compound & space group & method & result \\
\hline
monoclinic Ba₅SrO₆ & C2/m & r2SCAN meta-GGA & volume of the unit cell 494.6 Å³; number of atoms in the cell 24; volume per atom 20.61 Å³ \\
tetragonal BeS & P4₂/mnm & PET-MAD-S 1.6 (machine-learned potential) & volume of the unit cell (8 atoms) 120.2 Å³; volume per atom 15.03 Å³ \\
monoclinic Rb₂AsGeH & P2₁/m & DFT (PBEsol) & volume of the unit cell 277.2 Å³; number of atoms in the cell 10 \\
monoclinic ScGa₂AlO₆ & Cm & SevenNet-0 (machine-learned potential) & volume of the unit cell 222.6 Å³; number of atoms in the cell 20; volume per atom 11.13 Å³ \\
tetragonal AgSbSe₂ & P4/mmm & SevenNet-l3i5 (machine-learned potential) & volume of the unit cell 96.14 Å³; number of formula units Z 1; volume per atom 24.04 Å³ \\
orthorhombic ordered GeS₀.₇₅Te₀.₂₅ & Amm2 & r2SCAN meta-GGA & volume of the unit cell 363.1 Å³; number of atoms in the cell 16 \\
face-centered tetragonal In & - & r2SCAN0 & volume of the unit cell 51.78 Å³; number of atoms in the cell 2 \\
TiMo7 & P4/mmm & PET-OMat-S (machine-learned potential) & volume of the unit cell 126.0 Å³; number of atoms in the cell 8 \\
monoclinic MnFeIn₂O₆ & Pc & r2SCAN meta-GGA & volume of the unit cell 225.6 Å³; number of atoms in the cell 20; volume per atom 11.28 Å³ \\
rhombohedral Sc₂CS & R3m & PET-MAD-S 1.6 (machine-learned potential) & volume of the unit cell (hexagonal axes) 240.4 Å³; number of atoms in the cell 12 \\
PbBi2TiO6 & Pmm2 & r2SCAN meta-GGA & volume of the unit cell (Z = 1) 171.3 Å³ \\
AgTaSb2S6 & Pbcn & r2SCAN+rVV10 & volume of the unit cell 879.6 Å³; number of atoms in the cell 40; volume per atom 21.99 Å³ \\
orthorhombic CsCaCl₃ & Cmcm & r2SCAN+rVV10 & volume of the unit cell (Z = 4) 605.4 Å³ \\
orthorhombic Y₅CoTe₂ & Pnma & r2SCAN+rVV10 & volume of the unit cell 843.8 Å³; number of atoms in the cell 32 \\
orthorhombic NbPSe & Immm & DFT (PBEsol) & volume of the unit cell 204.3 Å³; number of atoms in the cell 12 \\
monoclinic SrV₂O₆ & C2/m & r2SCAN meta-GGA & volume of the unit cell 276.5 Å³; number of atoms in the cell 18 \\
orthorhombic W₂CuAl & Pmmm & r2SCAN meta-GGA & volume of the unit cell 58.22 Å³; number of formula units Z 1; volume per atom 14.56 Å³ \\
monoclinic Co₂GeSi & P2₁ & CHGNet 0.3.0+D3(BJ) (machine-learned potential) & volume of the unit cell 89.76 Å³; number of formula units Z 2 \\
orthorhombic Li₄Yb(BO₃)₂ & Pnnm & r2SCAN meta-GGA & volume of the unit cell 260.3 Å³; number of atoms in the cell 26 \\
orthorhombic KSnSeCl & Pmn2₁ & r2SCAN+rVV10 & volume of the unit cell (Z = 2) 231.8 Å³ \\
InSb & Cmcm & r2SCAN-L & volume of the unit cell (24 atoms) 696.6 Å³ \\
monoclinic Ca₂Fe₂Ge₂N & C2/m & SevenNet-l3i5 (machine-learned potential) & volume of the unit cell 233.7 Å³; number of formula units Z 2 \\
monoclinic Hg₂Pt₂Ga & C2/c & DFT (PBEsol) & volume of the unit cell 367.9 Å³; number of atoms in the cell 20; volume per atom 18.39 Å³ \\
cubic Y₃ZrO & Pm-3m & r2SCAN meta-GGA & volume of the unit cell 113.7 Å³; number of formula units Z 1; volume per atom 22.73 Å³ \\
monoclinic ordered Hf₀.₇₅Zr₀.₂₅S₀.₂₅Se₁.₇₅ & Cm & PET-MAD-S 1.6+D3(BJ) (machine-learned potential) & volume of the unit cell 598.0 Å³; number of atoms in the cell 24 \\
orthorhombic CaLaAlSiN₄ & Pca2₁ & HSE06 hybrid DFT & volume of the unit cell 837.1 Å³; number of atoms in the cell 64; volume per atom 13.08 Å³ \\
L10 PtZn & P4/mmm & r2SCAN meta-GGA & volume of the unit cell (Z = 1) 28.30 Å³ \\
InTe & P63/mmc & PBE+D3(BJ) & volume of the unit cell (Z = 4) 283.4 Å³; volume per atom 35.43 Å³ \\
trigonal Cd₃MgSe₂Te₂ & P3m1 & DFT (PBEsol) & volume of the unit cell 246.8 Å³; number of formula units Z 1 \\
rhombohedral PdIBr & R-3 & r2SCAN meta-GGA & volume of the unit cell (hexagonal axes) 1896 Å³; number of atoms in the cell 54 \\
rhombohedral NaAsSe₂ & R-3m & PET-OMat-S (machine-learned potential) & volume of the unit cell (hexagonal axes) 284.4 Å³; number of atoms in the cell 12 \\
tetragonal TiIrAl₅ & P4/mmm & PET-OMat-S (machine-learned potential) & volume of the unit cell (7 atoms) 115.1 Å³ \\